Computed values

Formula & Symmetry & Theory & Remark & Result \\
\hline
C11H22N2S4 & P21 & r2SCAN+rVV10 & - & E_above_hull 116 meV atom⁻¹; cohesive energy Ec 4.17 eV per atom; theoretical density 1.38 g/cm³ \\
triclinic Sn4O(PO4)2 & P-1, triclinic & r2SCAN & - & E_above_hull 41 meV atom⁻¹; cohesive energy Ec 4.90 eV per atom; theoretical density 4.19 g/cm³; formation energy with SOC -1.867 eV per atom \\
rhombohedral Na3Tm3TeSe8 & R-3m, rhombohedral & r2SCAN+rVV10 & 4f levels left out & E_above_hull 14 meV atom⁻¹; theoretical density 5.72 g/cm³; formation energy with SOC -1.573 eV per atom \\
monoclinic Rb3TlO3 & P21/c, monoclinic & r2SCAN & - & E_above_hull 0.0 meV atom⁻¹; cohesive energy Ec 3.04 eV per atom; theoretical density 5.27 g/cm³; formation energy with SOC -1.201 eV per atom \\
monoclinic Bi6ZrO8(PO4)2 & C2, monoclinic & r2SCAN & - & E_above_hull 0.0 meV atom⁻¹; cohesive energy Ec 4.85 eV per atom; theoretical density 7.73 g/cm³; formation energy with SOC -1.876 eV per atom \\
tetragonal Zr2Ni2GaSb & I-42d, tetragonal & r2SCAN & - & E_above_hull 0.0 meV atom⁻¹; cohesive energy Ec 5.14 eV per atom; theoretical density 7.55 g/cm³; formation energy with SOC -0.791 eV per atom \\
monoclinic C11H16Ag4I4N4 & P2/c, monoclinic & r2SCAN+rVV10 & - & E_above_hull 174 meV atom⁻¹; cohesive energy Ec 4.23 eV per atom; theoretical density 3.61 g/cm³; formation energy with SOC -0.131 eV per atom \\
monoclinic Li2CuCo2O6 & C2/m, monoclinic & r2SCAN+U & One compound that might be among its lowest competing phases, Cu5Co19O32 (structure by analogy, space group R3m, with 56 atoms in its primitive cell), went uncalculated, so the energy above the hull may be too low & E_above_hull 58 meV atom⁻¹ \\